First-principles data

1. tin-germanium-tellurium-selenium glass (15 at.% Sn, 35 at.% Ge, 35 at.% Te and 15 at.% Se): r²SCAN+rVV10 (remark: a learned potential made the glass; its conductivities tend to be high) minimum thermal conductivity at 300 K (Cahill-Pohl model) 0.32 W m⁻¹ K⁻¹, glass-limit thermal conductivity from Cahill's formula for T ≫ Θ_D 0.32 W m⁻¹ K⁻¹, speed of sound (longitudinal) 2.65 km s⁻¹, v_T 1.47 km s⁻¹
2. Ac2NpN2Te2 (C2/m): r²SCAN+rVV10 unsigned on-site spin magnetic moment (Np, w/ SOC) 2.30 μB
3. Mn-Ir-Ni-Ga compound Mn2IrNi3Ga2 (No. 115): HSE net magnetic moment μ 1.14 μB per atom
4. B1 indium arsenide: r²SCAN smallest principal plasma frequency ħω_p 6.75 eV, second-highest principal plasma energy divided by the highest 1, fraction of incident solar radiation absorbed by a flat surface 38 %, T_vis (daylight, 200 nm thick film) 0.00 %, plasmonic figure of merit −ε′/ε″ at 555 nm 0.00, reflectance at 555 nm 58 %